{"formula": "non-crystalline B2O3/ZrO2-doped SiO2 (14.3 mol% B2O3 and 5.7 mol% ZrO2)", "xc": "r2SCAN+rVV10", "remark": "a learned potential made the glass", "harmonic specific heat at 500 K [J/(g K)]": 0.967, "harmonic specific heat at 600 K [J/(g K)]": 1.04}
{"formula": "non-crystalline Sb48Te36Ge16", "xc": "r2SCAN+rVV10", "remark": "a learned potential made the glass", "harmonic specific heat at 500 K [J/(g K)]": 0.213, "harmonic specific heat at 600 K [J/(g K)]": 0.214}